Computed values

We ran r2SCAN with HSE06's shift on amorphous Ge26S74 (remark: a learned potential made the glass) and found that its refractive index at 1550 nm is 2.034.